{"formula": "B2PSb", "sg": "P-4m2", "xc": "PBEsol", "cell volume (Z = 1) [Å³]": 57.60}
{"formula": "OsSe2", "sg": "#205", "xc": "B3LYP", "unit-cell volume [Å³]": 221.6, "number of atoms in the cell": 12, "volume per atom [Å³]": 18.47}
{"formula": "Ga3TiSc5", "sg": "#182", "xc": "PBE", "cell volume (Z = 2) [Å³]": 357.1}
{"formula": "CaF2", "sg": "#136", "xc": "r2SCAN+D4", "unit cell volume [Å³]": 94.49, "number of formula units Z": 2}
{"formula": "InLiS2", "sg": "#156", "xc": "SOGGA", "unit cell volume [Å³]": 79.59, "number of formula units Z": 1, "volume per atom [Å³]": 19.90}
{"formula": "YLaNa2Te3S", "sg": "#6", "xc": "PBEsol", "volume of the conventional unit cell [Å³]": 240.8, "number of atoms in the cell": 8, "volume per atom [Å³]": 30.10}
{"formula": "Zr3HfCN3", "sg": "#25", "xc": "vdW-DF", "volume of the unit cell [Å³]": 101.1, "number of atoms in the cell": 8}
{"formula": "GaPbSbO4", "sg": "#84", "xc": "r2SCAN", "unit cell volume [Å³]": 426.4, "number of formula units Z": 4}